When Ba3RuON4 in No. 140 is calculated with r2SCAN meta-GGA, the total magnetic moment is 0.00 μB/formula unit.
We ran r2SCAN meta-GGA on Cu2Be13Te14 in No. 6 and found that its total spin moment is 0.00 μB per formula unit.
When W2Ni3Be in No. 194 is calculated with GGA-PBE, the total magnetic moment is 0.00 μB/formula unit.
When Hf2Zr2Si7P in No. 2 is calculated with r2SCAN meta-GGA, the total magnetic moment is 0.00 μB per formula unit.